Calculated properties

According to r²SCAN, Sc2NiIrAl4 (Amm2) has a calculated band gap with spin-orbit coupling of 0.00 eV.

According to HSE, monoclinic strontium gold arsenide Sr3Au2As4 (C2/m) has a calculated band gap with spin-orbit coupling of 0.00 eV.

At the HSE level, Sc4GaTe3 (P2/c) shows a calculated band gap with spin-orbit coupling of 0.00 eV.

According to r2SCAN+rVV10, monoclinic Cs(NH3)2Te (C2/c) has a calculated band gap with spin-orbit coupling of 0.00 eV.

According to HSE, orthorhombic strontium zirconium titanium oxide Sr4ZrTi3O12 (Pmmm) has a calculated band gap with spin-orbit coupling of 3.54 eV.

According to r²SCAN, UCo2Si2 (I4/mmm) has a calculated band gap with spin-orbit coupling of 0.00 eV.

At the HSE level, a randomly substituted solid solution of Ba2Mg0.75Zn0.25TeO6 (Fm-3m) shows a calculated band gap with spin-orbit coupling of 3.54 eV and a calculated gap bowing of 0.42 eV.

According to HSE, monoclinic strontium platinum iodide Sr2PtI (P21/m) has a calculated band gap with spin-orbit coupling of 0.00 eV.

According to r2SCAN+rVV10, orthorhombic lanthanum hafnium selenide La3HfSe6 (Pnnm) has a calculated band gap with spin-orbit coupling of 0.00 eV.

At the HSE level, monoclinic CaMg2Zn12GeF32 (C2) shows a calculated band gap with spin-orbit coupling of 4.66 eV.

At the r²SCAN level, tetragonal intermetallic Pd4CuAu3 (I4/mmm) shows a calculated band gap with spin-orbit coupling of 0.00 eV.

At the r2SCAN+rVV10 level, Ba6Bi2PS (P21/c) shows a calculated band gap with spin-orbit coupling of 0.00 eV.